Computed values

Calculations on an aluminum substitutional on magnesium (Al_Mg) in Ge1 Mg1 Te2 [#166] (at the chemical potential limit most favorable to the defect) with r2SCAN+rVV10 with HSE06 band edges (remark: further charges may be stable) yield a formation energy with Fermi level at valence band top (charge +1) of 0.20 eV and a formation energy with Fermi level at valence band top (charge -1) of 0.97 eV. With r2SCAN with HSE06 band edges, we obtain for B on O's site in HfSiO4 [I41/amd] (in the growth that favours it most) (remark: further charges may be stable) a formation energy with Fermi level at valence band top (charge +3) of -6.20 eV, a formation energy with Fermi level at valence band top (charge 0) of 5.75 eV, a formation energy with Fermi level at valence band top (charge -1) of 10.27 eV and a formation energy with Fermi level at valence band top (charge -2) of 15.76 eV. With r2SCAN with HSE06 band edges, we obtain for Al on Zr's site in Sr6ZrO8 [Fm-3m] (in the growth that favours it most) (remark: further charges may be stable) a formation energy with Fermi level at valence band top (charge +1) of 1.81 eV, a formation energy with Fermi level at valence band top (charge 0) of 2.50 eV and a formation energy with Fermi level at valence band top (charge -1) of 4.14 eV. Calculations on a zirconium antisite on the actinium site (Zr_Ac) in Ac2 Cs2 Se6 Zr1 [#12] (at the chemical potential limit most favorable to the defect) with r2SCAN+rVV10 with HSE06 band edges (remark: further charges may be stable) yield a formation energy with Fermi level at valence band top (charge +2) of -1.36 eV, a formation energy with Fermi level at valence band top (charge +1) of -1.64 eV, a formation energy with Fermi level at valence band top (charge 0) of 0.56 eV and a formation energy with Fermi level at valence band top (charge -1) of 3.30 eV. With r2SCAN with HSE06 band edges, we obtain for a tin antisite on the silver site (Sn_Ag) in Ag2 Be1 S4 Sn1 [#82] (Wyckoff 2c, x = 0, y = 0.5, z = 0.25, in the chemical potential limit that most favors the defect) a formation energy with Fermi level at valence band top (charge +3) of -0.22 eV, a formation energy with Fermi level at valence band top (charge +2) of -0.03 eV, a formation energy with Fermi level at valence band top (charge +1) of 0.37 eV, a formation energy with Fermi level at valence band top (charge 0) of 2.34 eV and a formation energy with Fermi level at valence band top (charge -1) of 3.95 eV. With r2SCAN with HSE06 band edges, we obtain for the sulfur vacancy (V_S) in Hf2 N2 S1 [#71] (at the chemical potential limit most favorable to the defect) a formation energy with Fermi level at valence band top (charge +2) of -0.50 eV, a formation energy with Fermi level at valence band top (charge +1) of 0.78 eV, a formation energy with Fermi level at valence band top (charge 0) of 2.69 eV and a formation energy with Fermi level at valence band top (charge -1) of 5.47 eV. With r2SCAN with HSE06 band edges, we obtain for a nitrogen substitutional on sulfur (N_S) in Nd10 S19 [#86] (Wyckoff position 8g (0.08, 0.61, 0.75), chemical potential limit giving the lowest defect formation energy) a formation energy with Fermi level at valence band top (charge -1) of 3.56 eV. Calculations on F on O's site in Zr2WO4(PO4)2 [Pbcn] (site 8d at 0.03 0.17 0.42, in the growth that favours it most) with r2SCAN with HSE06 band edges (remark: further charges may be stable) yield a formation energy with Fermi level at valence band top (charge +1) of -2.15 eV, a formation energy with Fermi level at valence band top (charge 0) of 1.73 eV and a formation energy with Fermi level at valence band top (charge -1) of 6.61 eV.